DFT results

Formula; Functional; Remark; Result
amorphous Si51La34B15 oxide; r2SCAN+rVV10; a learned potential made the glass; "harmonic specific heat at 100 K 0.210 kJ/(kg K); harmonic specific heat at 150 K 0.306 kJ/(kg K); harmonic specific heat at 200 K 0.381 kJ/(kg K); harmonic specific heat at 250 K 0.442 kJ/(kg K); harmonic specific heat at 300 K 0.492 kJ/(kg K); harmonic specific heat at 400 K 0.566 kJ/(kg K)"
amorphous cobalt-hafnium-iron-phosphorus (56 at.% Co, 18 at.% Hf, 12 at.% Fe and 14 at.% P); DFT-r2SCAN; a learned potential made the glass; "harmonic specific heat at 100 K 0.184 kJ/(kg K); harmonic specific heat at 150 K 0.242 kJ/(kg K); harmonic specific heat at 200 K 0.272 kJ/(kg K); harmonic specific heat at 250 K 0.290 kJ/(kg K); harmonic specific heat at 300 K 0.300 kJ/(kg K); harmonic specific heat at 400 K 0.311 kJ/(kg K)"
amorphous iron-silicon-boron (73 at.% Fe, 5 at.% Si and 22 at.% B); DFT-r2SCAN; a learned potential made the glass; "harmonic specific heat at 100 K 0.228 kJ/(kg K); harmonic specific heat at 150 K 0.334 kJ/(kg K); harmonic specific heat at 200 K 0.400 kJ/(kg K); harmonic specific heat at 250 K 0.443 kJ/(kg K); harmonic specific heat at 300 K 0.472 kJ/(kg K); harmonic specific heat at 400 K 0.505 kJ/(kg K)"
non-crystalline Bi-Ti-O (cation ratio Bi:Ti = 50:50); r2SCAN+rVV10; a learned potential made the glass; "harmonic specific heat at 500 K 0.396 kJ/(kg K); harmonic specific heat at 600 K 0.408 kJ/(kg K)"